Formula & System & Functional & Cubic forces at classical thermal displacements percent of harmonic & Four phonon percent of heat carrying phonons scattering & Tunnelling percent of conductivity \\
\hline
frohbergite (FeTe$_2$) & at 300 kelvin & r²SCAN & 12 & 3 & 0.00 \\